Computed values

Compound; Symmetry; System; Method; Remark; Result
Rb3UF7; Cm, #8; -; r2SCAN+U; -; "C_v(50 K) 94 J/(mol K); C_v(100 K) 166 J/(mol K); C_v(200 K) 231 J/(mol K); C_v(298 K) 252 J/(mol K); C_v(600 K) 268 J/(mol K); C_v(1000 K) 272 J/(mol K)"
HfRh3Ge2; P63/mmc, #194; -; r²SCAN; -; "E_above_hull 9 meV atom⁻¹; atomization energy per atom 5.86 eV atom⁻¹; D(E_F) 0.26 per eV per atom; band value of the electronic specific heat coefficient 3.66 mJ/(mol K²); density ρ 11.56 g cm⁻³; formation energy with SOC -0.784 eV atom⁻¹"
PdCo2PtGe2; Amm2; -; PBEsol+DMFT; -; Sommerfeld coefficient 32.100 mJ/(mol K²)
Sr3TbRhO6; R-3c; -; r²SCAN; -; "C_v(50 K) 41 J/(mol K); C_v(100 K) 109 J/(mol K); C_v(200 K) 191 J/(mol K); C_v(298 K) 229 J/(mol K); C_v(600 K) 261 J/(mol K); C_v(1000 K) 270 J/(mol K)"
Ru7Co; Fm-3m, #225; -; PBEsol+DMFT; -; Sommerfeld coefficient 24.936 mJ/(mol K²)
amorphous tin zinc oxide (Zn/(Sn+Zn) = 0.42); -; -; r2SCAN+rVV10; a learned potential made the glass; "vibrational contribution to the entropy at room temperature 2.53 k_B per atom; zero point energy E_ZP 65.0 meV atom⁻¹"
RhZn3; Pm-3m, #221; -; r²SCAN; -; "E_above_hull 25 meV atom⁻¹; atomization energy per atom 2.82 eV atom⁻¹; D(E_F) 0.47 per eV per atom; band value of the electronic specific heat coefficient 4.44 mJ/(mol K²); density ρ 9.24 g cm⁻³"
TaVN; P4/nmm, #129; -; PBEsol+DMFT; -; Sommerfeld coefficient 3.747 mJ/(mol K²)
ScTaFeCo; F-43m, #216; -; r²SCAN; -; "E_above_hull 110 meV atom⁻¹; atomization energy per atom 5.46 eV atom⁻¹; D(E_F) 0.42 per eV per atom; band value of the electronic specific heat coefficient 4.00 mJ/(mol K²); density ρ 9.66 g cm⁻³; formation energy with SOC -0.120 eV atom⁻¹"
Ti2Ag (101); I4/mmm, #139; 5.6 Å thick film; PBEsol+DMFT; -; Sommerfeld coefficient 21.729 mJ/(mol K²)
Cu2IrO5; C2/c, #15; -; r²SCAN; -; "E_above_hull 70 meV atom⁻¹; atomization energy per atom 4.33 eV atom⁻¹; D(E_F) 0.41 per eV per atom; band value of the electronic specific heat coefficient 7.84 mJ/(mol K²); density ρ 8.02 g cm⁻³; formation energy with SOC -0.708 eV atom⁻¹"
PaCuGeO; P4/nmm; -; r²SCAN; -; "E_above_hull 0.0 meV atom⁻¹; atomization energy per atom 5.94 eV atom⁻¹; D(E_F) 0.22 per eV per atom; band value of the electronic specific heat coefficient 2.08 mJ/(mol K²); density ρ 10.37 g cm⁻³; formation energy with SOC -1.701 eV atom⁻¹"
CaPtNiGe2; F222, #22; -; PBEsol+DMFT; -; Sommerfeld coefficient 8.100 mJ/(mol K²)
V2CSb; P63/mmc, #194; -; PBEsol+DMFT; -; Sommerfeld coefficient 13.308 mJ/(mol K²)
a-SiTiZrOx (Si:Ti:Zr = 50:25:25); -; -; r2SCAN+rVV10; a learned potential made the glass; "vibrational contribution to the entropy at room temperature 1.94 k_B per atom; zero point energy E_ZP 88.1 meV atom⁻¹"
La2SbS5; Pbam, #55; -; r²SCAN; -; "E_above_hull 10 meV atom⁻¹; atomization energy per atom 4.83 eV atom⁻¹; D(E_F) 0.19 per eV per atom; band value of the electronic specific heat coefficient 3.60 mJ/(mol K²); density ρ 5.05 g cm⁻³; formation energy with SOC -1.675 eV atom⁻¹"